{"formula": "niobium molybdenum nitride NbMo₂N₃", "sg": "P6₃22", "xc": "RPA@r²SCAN", "heat of formation [eV per atom]": -0.63}
{"formula": "intermetallic Mg₅Bi₂", "sg": "C2/c", "xc": "r²SCAN+rVV10", "heat of formation [eV per atom]": -0.08}
{"formula": "Na2SrV4O12", "sg": "P4/nbm", "xc": "r2SCAN", "heat of formation [eV per atom]": -2.67}
{"formula": "Li2HfTeO6", "sg": "R3", "xc": "r2SCAN", "heat of formation [eV per atom]": -2.33}
{"formula": "cesium thallium bromide Cs₄TlBr₅", "sg": "I4", "xc": "r²SCAN+rVV10", "heat of formation [eV per atom]": -1.79}
{"formula": "SrGeP", "sg": "P4/nmm", "xc": "OFR2", "remark": "doubtful: it includes the strain energy of another functional's geometry", "heat of formation [eV per atom]": -0.71}
{"formula": "Ca₄BiO(BO₃)₃", "sg": "Cm", "xc": "r²SCAN+rVV10", "heat of formation [eV per atom]": -2.90}
{"formula": "Y6C3SeS2", "sg": "C2/m", "xc": "r2SCAN", "heat of formation [eV per atom]": -1.49}
{"formula": "ZnSeO₃", "sg": "Pbca", "xc": "RPBE", "remark": "it relaxed far from the starting structure", "heat of formation [eV per atom]": -0.95, "expt.": "ZnSeO3 (phase not stated): formation enthalpy -155.9 kcal/mol (298 K)"}
{"formula": "Ca3Ag2Zn", "sg": "P4/mmm", "xc": "HSE06", "remark": "doubtful: it includes the strain energy of another functional's geometry", "heat of formation [eV per atom]": -0.22}
{"formula": "BaAgSbSe₃", "sg": "P2₁/m", "xc": "HSE06", "remark": "doubtful: it includes the strain energy of another functional's geometry", "heat of formation [eV per atom]": -0.92}
{"formula": "lanthanum titanium oxide LaTiO", "sg": "P4/nmm", "xc": "r2SCAN", "heat of formation [eV per atom]": -1.96}